formula, space group, functional, result
octafluoronaphthalene (C₁₀F₈), -, r2SCAN+D3(BJ), cell volume V (36 atoms) 432.2 Å³
Ni3GeS5, P-3m1, r2SCAN+rVV10, cell volume V 1174 Å³; number of formula units Z 8
InAu₄, Imma, r2SCAN, unit cell volume 371.5 Å³; number of atoms in the cell 20; volume per atom 18.57 Å³
GaTa₂Si, P6₃/mmc, r2SCAN, volume of the conventional unit cell (Z = 2) 139.3 Å³
InAg₄La, Cmmm, r2SCAN, cell volume 263.4 Å³; number of formula units Z 2; volume per atom 21.95 Å³
rutile magnesium fluoride, -, PBEsol, unit cell volume (Z = 2) 65.36 Å³; volume per atom 10.89 Å³
NiCaOS, Cmc2₁, PBEsol, unit cell volume 245.2 Å³; number of atoms in the cell 16; volume per atom 15.33 Å³
Ni₂RhZr₃, P4/mmm, r2SCAN, unit cell volume 100.6 Å³; number of formula units Z 1
LiBeAs, R3m, r2SCAN, unit cell volume (hexagonal axes) 362.1 Å³; number of atoms in the cell 27
BiTlSTe, R3m, HSE06, "unit-cell volume (hexagonal axes, Z = 3) 377.0 Å³"
Y2C electride, R-3m, PET-OMat-S (machine-learned potential), "unit-cell volume (hexagonal axes, 9 atoms) 206.3 Å³; volume per atom 22.92 Å³"
BaAg2SiSe4, I-42m, HSE06, unit-cell volume 424.2 Å³; number of formula units Z 2
Pt₃LaCa₆, P6₃mc, r2SCAN, cell volume V (20 atoms) 591.4 Å³; volume per atom 29.57 Å³
SnAu₂Sb, R3̄m, PBEsol, "cell volume V (hexagonal axes, Z = 3) 270.4 Å³"
Si₃GeTe₄I₄, P1, r2SCAN+D3(BJ), unit-cell volume 430.6 Å³; number of formula units Z 1
GaLa₂Si, Amm2, r2SCAN, conventional cell volume (8 atoms) 216.6 Å³